First-principles data

Formula & Space group & Functional & Result \\
\hline
Cu2CoSiSe4 & I-42m & r2SCAN meta-GGA & net moment 0.00 μB per atom \\
CuMnCrSe$_{4}$ & Imma & r2SCAN meta-GGA & elastic constant (C44) 32.9 GPa; elastic constant (C55) 32.8 GPa; elastic constant (C66) 25.5 GPa \\